DFT results

- CdHg3MgTe5 (R3m, No. 160): MACE-MPA-0+D3(BJ) (machine-learned potential) (remark: without LO-TO splitting) highest-frequency Γ mode without LO–TO splitting 248 1/cm
- NiZrWN4 (Pnma, No. 62), no spin: DFT (r2SCAN) ΔHf -0.58 eV atom⁻¹
- TiSi(001)/Si(111) interface with Sn substituted for Si, 1.95×10¹⁴ per cm²: hybrid DFT (HSE06) (remark: the contact is strongly strained; an idealized interface; the same calculation in r2SCAN failed its lab check) energy of segregation from the silicon interior to the interface -0.46 eV, E_seg (relative to bulk TiSi) -1.08 eV, partition energy in TiSi relative to Si 0.62 eV
- CaLa2MgN (P4/mmm, No. 123): r2SCAN+rVV10 bulk modulus 55 GPa